First-principles data

We ran GGA-PBEsol on In2Ta3Te6 (space group R32) and found that its conventional cell volume (hexagonal axes, Z = 3) is 906.0 Å³ and its volume per atom is 27.45 Å³.
When HgK4Sb2 (space group R-3m) is calculated with PET-OMAD-S+D3(BJ) (machine-learned potential), the conventional cell volume (hexagonal axes) is 839.7 Å³, the number of atoms in the cell is 21 and the volume per atom is 39.98 Å³.